trigonal Sn4TeS7 [P3m1], sheet, 1-layer by HSE06+D3 (remark: doubtful) -> surface electron affinity χ 5.14 eV
orthorhombic AgCuScSe3 [Cmcm] by r2SCAN+rVV10 -> ε2^inter(0.5 eV) 21, ε2^inter(0.75 eV) 14, ε2^inter(1 eV) 10, ε2^inter(1.25 eV) 6.0, ε2^inter(1.5 eV) 2.4, ε2^inter(2 eV) 2.8
triclinic C10H14Cl2MnN2O2 [P-1] by r2SCAN+rVV10 -> absolute value of eQV_zz/h at the manganese nucleus 38.5 MHz, frequency of the uppermost Mn NQR line 10.9 MHz, EFG Vzz (O) -14.5 ×10²¹ V/m², ηQ(O) 0.69, absolute value of eQV_zz/h at the oxygen nucleus 8.98 MHz, frequency of the uppermost O NQR line 2.50 MHz
triclinic C7H5NO5 [P-1], (001) in-plane biaxial strain of +1.5%, no out-of-plane cell relaxation by r2SCAN+D3(BJ) (remark: doubtful) -> hole effective mass (harmonic mean over directions) 3.956 m0
KBH4 [P42/nmc], (001) surface, 13.0 Å film by DFT-HSE06 -> surface ionization potential 7.57 eV
Co5Al [Cmmm] by DFT-r2SCAN (remark: metallic, and in good metals electrons carry most of the heat) -> electronic thermal conductivity at 300 K from the Wiedemann–Franz law (PBEsol) 73 W/(m K), Pugh's ratio B/G 1.80, vl 6.44 km/s, transverse acoustic velocity 3.64 km/s, mean sound speed 4.05 km/s, Debye temperature θD 537 K, κL,min 1.5 W/(m K)
orthorhombic Zn2Al2PN5 [Pna21] by r2SCAN+rVV10 -> cell volume per atom 10.4 Å³/atom
Al2Te2Se [Cc], temperature: 600, carriers: electrons, doping: 19 by DFT-r2SCAN -> n-type power factor anisotropy at 600 K (AMSET, best-axis peak over worst-axis value at the same doping) 3.7, zT_max (n-type, 600 K, assumed κ_lat) 1.02, electron deformation potential 1.7 eV, high-frequency dielectric constant ε∞ used in the AMSET calculation 6.4
monoclinic Bi2Se3 [P21/m], holes by HSE06 + spin-orbit coupling -> 600 K Seebeck coefficient when doped to 1e+18 carriers per cubic centimeter 579 μV/K, 600 K Seebeck coefficient when doped to 1e+19 carriers per cubic centimeter 480 μV/K, 600 K Seebeck coefficient when doped to 1e+20 carriers per cubic centimeter 284 μV/K, 600 K Seebeck coefficient when doped to 1e+21 carriers per cubic centimeter 99 μV/K
Sc4Rh2PdCu [R-3m] by DFT-r2SCAN -> R at λ = 450 nm 31 %, R at λ = 550 nm 47 %, R at λ = 633 nm 52 %, R at λ = 650 nm 53 %
trigonal HfSn2PtS8 [P3m1], (0001) in-plane biaxial strain of +3.6%, no out-of-plane cell relaxation by DFT-HSE06 -> computed E_gap 1.44 eV
orthorhombic MnO(OH) [Pnma] by r2SCAN+U and HSE06 -> optical dielectric constant 4.28, lattice contribution to the static dielectric constant 4.91, index of refraction (n) 2.07, birefringence δ 0.405, reflectance in the transparent region below the gap 0.121, electronic polarisability 4.41 Å³ per formula unit; vs lab value: MnO(OH) (manganite, P21/c): refractive index 2.25 (at 589 nm), size of the birefringence 0.28 (at 589 nm)